DFT results

We ran HSE06 on a Be vacancy (V_Be) in BeZnSi2N4 (I-4) and found that its E(2+/+) - E_VBM is 0.23 eV, its E_CBM - E(2+/+) is 4.55 eV, its E(+/0) - E_VBM is 0.99 eV, its E_CBM - E(+/0) is 3.80 eV, its E(0/−) - E_VBM is 1.00 eV and its E_CBM - E(0/−) is 3.78 eV. We ran HSE06 on O on the Se site (O_Se) in RuPSe (P21/c) (remark: further charges may be stable) and found that its E(2+/0) - E_VBM is 0.20 eV, its E_CBM - E(2+/0) is 0.62 eV, its E(0/−) - E_VBM is 0.35 eV, its E_CBM - E(0/−) is 0.47 eV, its E(−/2−) - E_VBM is 0.62 eV and its E_CBM - E(−/2−) is 0.20 eV. We ran HSE06 on P on Si's site in Sr3Ta6Si4O26 (P-62m) and found that its E(+/0) - E_VBM is 4.71 eV and its E_CBM - E(+/0) is 0.00 eV. When H in an interstitial position (H_i) in La3BeAlS7 (lanthanum beryllium aluminum sulfide) (P63) is calculated with r²SCAN with HSE06 band edges, the E(+/−) - E_VBM is 1.78 eV and the E_CBM - E(+/−) is 1.23 eV. We ran DD-RSH-CAM on Nb on the Ti site (Nb_Ti) in n = 2 Ruddlesden–Popper Ti2Sr3O7 and found that its E(+/0) - E_VBM is 4.18 eV and its E_CBM - E(+/0) is 0.48 eV. When Si on the P site (Si_P) in zinc-blende boron phosphide (F-43m) is calculated with r²SCAN with HSE06 band edges, the E(0/−) - E_VBM is 0.21 eV and the E_CBM - E(0/−) is 1.76 eV. We ran r²SCAN+rVV10 with HSE06 band edges on C on P's site in BaCaMgSbP (Cmc21) and found that its E(0/−) - E_VBM is 0.60 eV and its E_CBM - E(0/−) is 0.70 eV. We ran r²SCAN with HSE06 band edges on Al on the Mg site (Al_Mg) in LiMg2RuH7 (lithium magnesium ruthenium hydride) (P63/mmc) and found that its E(+/0) - E_VBM is 4.46 eV and its E_CBM - E(+/0) is 0.08 eV. We ran r2SCAN on Mg on Al's site next to O on N's site in wurtzite AlN (P63mc) and found that its E(+/0) - E_VBM is -0.21 eV. We ran r²SCAN with HSE06 band edges on an O vacancy (V_O) in BaPr2Sc2O7 (barium praseodymium scandium oxide) (P42/mnm) (8j site at (0.31, 0.31, 0.29)) (remark: further charges may be stable; 4f levels left out) and found that its E(2+/+) - E_VBM is 3.06 eV, its E_CBM - E(2+/+) is 2.12 eV, its E(+/0) - E_VBM is 3.97 eV and its E_CBM - E(+/0) is 1.20 eV. We ran HSE06 on a H–Mg defect pair (H_i–Mg_Ga) in monoclinic gallium oxide and found that its E(+/0) - E_VBM is 0.49 eV and its E_CBM - E(+/0) is 3.69 eV. We ran HSE06 on a La-on-Zn antisite (La_Zn) in ZnLaPO (P4/nmm) (remark: further charges may be stable) and found that its E(+/0) - E_VBM is 1.43 eV and its E_CBM - E(+/0) is 0.00 eV. We ran HSE06 on a Bi-on-O antisite (Bi_O) in Y3BiO3 (yttrium bismuth oxide) (C2/m) (lattice site 4i, frac. coords [0.06, 0, 0.19]) (remark: further charges may be stable) and found that its E(0/−) - E_VBM is 0.00 eV and its E_CBM - E(0/−) is 0.71 eV. We ran HSE06 on a Na vacancy (V_Na) in Na2PdO2 (sodium palladium oxide) (Immm) (remark: further charges may be stable) and found that its E(0/−) - E_VBM is 0.59 eV and its E_CBM - E(0/−) is 2.52 eV. We ran HSE06 on N on the O site (N_O) in HfSrSi3O9 (P-6c2) (Wyckoff site 6k, x = 0.42, y = 0.29, z = 0.25) (remark: further charges may be stable) and found that its E(0/−) - E_VBM is 2.66 eV and its E_CBM - E(0/−) is 3.89 eV. We ran r²SCAN with HSE06 band edges on Si on P's site in zinc-blende GaP (F-43m) and found that its E(0/−) - E_VBM is 0.21 eV and its E_CBM - E(0/−) is 2.05 eV. Experimentally, GaP (F-43m) has a defect level above the valence band of 0.203 eV (for Si, acceptor, P site, optical or Hall) and a defect level above the valence band of 0.21 eV (for Si, acceptor). We ran r²SCAN with HSE06 band edges on Li on the Zn site (Li_Zn) in Zn2Ge2AsP3 (C2) and found that its E(0/−) - E_VBM is 0.02 eV and its E_CBM - E(0/−) is 1.77 eV. We ran HSE06 on Sm on the Sr site (Sm_Sr) in Li4SrP2 (lithium strontium phosphide) (R-3m) (remark: 4f levels left out) and found that its E(+/0) - E_VBM is 1.62 eV and its E_CBM - E(+/0) is 0.03 eV. We ran HSE06 on Pd on Ti's site in rutile TiO2 (P42/mnm) (remark: further charges may be stable) and found that its E(0/−) - E_VBM is 1.92 eV, its E_CBM - E(0/−) is 1.49 eV, its E(−/2−) - E_VBM is 2.13 eV, its E_CBM - E(−/2−) is 1.27 eV, its E(2−/3−) - E_VBM is 3.19 eV and its E_CBM - E(2−/3−) is 0.21 eV. When Ni on the Be site (Ni_Be) in K4BeP2 (potassium beryllium phosphide) (R-3m) is calculated with r²SCAN+rVV10 with HSE06 band edges (remark: further charges may be stable), the E(0/−) - E_VBM is 1.78 eV and the E_CBM - E(0/−) is 0.11 eV. We ran r2SCAN on Sc on Hf's site next to W on Hf's site in monoclinic HfO2 (P21/c) and found that its E(+/0) - E_VBM is 2.46 eV, its E(0/−) - E_VBM is 3.05 eV and its E(−/2−) - E_VBM is 4.41 eV. We ran HSE06 on a vacancy–F defect pair (V_Y–F_O) in cubic yttrium oxide (Ia-3) (remark: at or just beyond a band edge in HSE06) and found that its E(2−/4−) - E_VBM is 5.90 eV and its E_CBM - E(2−/4−) is -0.25 eV. When Sn on Sc's site in amorphous Sc2O3 (mean over sites) is calculated with r2SCAN (remark: the same calculation in HSE06 failed its lab check; a learned potential made the glass), the E(+/0) - E_VBM is 3.42 eV, the E(0/−) - E_VBM is 2.42 eV and the E(+/−) - E_VBM is 2.92 eV. We ran r²SCAN with HSE06 band edges on As on the Se site (As_Se) in chalcopyrite CuBSe2 (I-42d) and found that its E(0/−) - E_VBM is 0.80 eV and its E_CBM - E(0/−) is 1.59 eV. When Sn on Nb's site in ferroelectric LiNbO3 (R3c) is calculated with DD-RSH-CAM (remark: further charges may be stable), the E(3+/0) - E_VBM is 1.91 eV, the E_CBM - E(3+/0) is 4.30 eV, the E(0/−) - E_VBM is 2.04 eV and the E_CBM - E(0/−) is 4.17 eV. We ran HSE06 on W on Hf's site in 1T-HfS2 (P-3m1) and found that its E(2+/+) - E_VBM is 0.36 eV, its E_CBM - E(2+/+) is 1.52 eV, its E(+/0) - E_VBM is 0.73 eV, its E_CBM - E(+/0) is 1.14 eV, its E(0/−) - E_VBM is 1.11 eV and its E_CBM - E(0/−) is 0.77 eV. When a Te-on-Sb antisite (Te_Sb) in ScSbTe3 (Pnma) is calculated with HSE06, the E(+/0) - E_VBM is 0.63 eV, the E_CBM - E(+/0) is 0.52 eV, the E(0/−) - E_VBM is 0.65 eV and the E_CBM - E(0/−) is 0.50 eV. We ran r²SCAN+rVV10 with HSE06 band edges on F on the Se site (F_Se) in Mg4TeSe2S (P-4m2) (remark: further charges may be stable) and found that its E(+/−) - E_VBM is 2.02 eV and its E_CBM - E(+/−) is 0.85 eV. We ran r²SCAN+rVV10 with HSE06 band edges on the Se self-interstitial (Se_i) in Sr4Se3S (R-3m) (remark: further charges may be stable) and found that its E(2+/0) - E_VBM is 0.27 eV and its E_CBM - E(2+/0) is 2.82 eV. When La on Ba's site in BaZn2O3 (Immm) is calculated with HSE06, the E(+/0) - E_VBM is 3.15 eV and the E_CBM - E(+/0) is 0.00 eV. We ran HSE06 on a Sc vacancy (V_Sc) in ScAl3C3 (scandium aluminum carbide) (P63/mmc) and found that its E(0/−) - E_VBM is 0.00 eV, its E_CBM - E(0/−) is 0.74 eV, its E(−/2−) - E_VBM is 0.00 eV, its E_CBM - E(−/2−) is 0.74 eV, its E(2−/3−) - E_VBM is 0.01 eV and its E_CBM - E(2−/3−) is 0.73 eV. We ran HSE06 on interstitial Li in cotunnite-type CaH2 (Pnma) and found that its E(+/0) - E_VBM is 3.97 eV and its E_CBM - E(+/0) is 0.09 eV.